First-principles data

When Zr2VMo [Fm-3m] is calculated with MACE-MPA-0 (machine-learned potential) (remark: not the ground state; without LO-TO splitting), the top optical phonon is 158 cm-1.